First-principles data

## Ba2MgCu3As4 (P-4m2)
r²SCAN results
volume of the unit cell: 209.6 Å³
number of formula units Z: 1
volume per atom: 20.96 Å³

## Zn3WN4 (Pmn21)
r²SCAN results
cell volume V: 194.9 Å³
number of formula units Z: 2
volume per atom: 12.18 Å³

## HfCo2Sn (Pm-3m)
LDA results
remark: doubtful
unit cell volume: 229.8 Å³
number of atoms in the cell: 16

## NbCo3NiAg (R3m)
r²SCAN results
remark: doubtful
volume of the unit cell (hexagonal axes): 229.5 Å³
number of formula units Z: 3

## Mn3IrCu3Te (C2/m)
r²SCAN results
conventional cell volume (16 atoms): 230.1 Å³

## Mg2Ti2Rh3 (R-3m)
r²SCAN results
unit cell volume (hexagonal axes, 21 atoms): 348.8 Å³

## Ba4ZrTi3O12 (P4mm)
r²SCAN results
volume of the conventional unit cell: 270.2 Å³
number of atoms in the cell: 20

## NiCu (I41/amd)
r²SCAN results
volume of the unit cell: 87.36 Å³
number of formula units Z: 4

## BaCuSi (P63/mmc)
r²SCAN results
unit cell volume: 150.9 Å³
number of formula units Z: 2

## CsCdP (P63/mmc)
LDA results
volume of the conventional unit cell: 181.2 Å³
number of atoms in the cell: 6
volume per atom: 30.19 Å³

## Al2SnO4F2 (Pnma)
r²SCAN results
cell volume: 402.8 Å³
number of atoms in the cell: 36
volume per atom: 11.19 Å³

## Zn4AsPN6 (Cm)
vdW-DF3-opt1 results
cell volume V: 265.1 Å³
number of atoms in the cell: 24

## YP3O9 (P21/m)
r²SCAN results
cell volume V: 751.4 Å³
number of atoms in the cell: 52

## Sr2SOCl2 (C2)
LDA results
unit-cell volume: 277.7 Å³
number of formula units Z: 2

## PbSnGePAs (P1)
r²SCAN results
cell volume V (5 atoms): 134.0 Å³

## KIn3Se3 (Pnnm)
r2SCAN+rVV10 results
volume of the conventional unit cell (28 atoms): 783.7 Å³
volume per atom: 27.99 Å³

## Cr4Al5 (I4/mmm)
vdW-DF2 results
cell volume V: 251.7 Å³
number of formula units Z: 2

## TaVC (Cm)
SCAN+rVV10 results
unit-cell volume (Z = 6): 219.8 Å³

## SiF4 (I-43m)
r2SCAN+D3(BJ) results
remark: doubtful: two programs disagree under rev-vdW-DF2
cell volume V: 142.4 Å³
number of formula units Z: 2

## NiCu2Zn (P4/mmm)
r²SCAN results
cell volume (4 atoms): 46.00 Å³
volume per atom: 11.50 Å³

## Mo3WO8 (Pm-3m)
PBEsol results
unit cell volume (12 atoms): 117.5 Å³

## Pd3Au3Sn2 (Pmm2)
SevenNet-l3i5 (machine-learned potential) results
volume of the unit cell (8 atoms): 143.9 Å³

## TiAu4ZnGa2 (P4/mmm)
r²SCAN results
unit cell volume: 131.2 Å³
number of atoms in the cell: 8

## Y3Mn2As2F7 (P4mm)
r2SCAN+U results
volume of the conventional unit cell (Z = 1): 259.8 Å³